Computed values

[r2SCAN] orthorhombic HfTaN3 (#62): volume = 10.5 A^3/atom